Computed values

According to r²SCAN, SrRhSi<sub>2</sub> (Cmcm) has a Drude plasma energy ħΩ_p of 4.41 eV, a root-mean-square Fermi velocity of 6.75 ×10⁵ m/s, a ρ<sub>0</sub> × λ of 17.8 ×10⁻¹⁶ Ω m², a lowest plasma frequency ω<sub>p</sub> of 3.24 eV, a maximum plasma energy ħω_p of 5.52 eV and a resistivity scaling figure of merit ρλ for the best axis of 11.9 ×10⁻¹⁶ Ω m².

According to r²SCAN, BaNiAs (P213) has a Drude plasma energy ħΩ_p of 1.59 eV, a root-mean-square Fermi velocity of 2.30 ×10⁵ m/s and a ρ<sub>0</sub> × λ of 49.4 ×10⁻¹⁶ Ω m².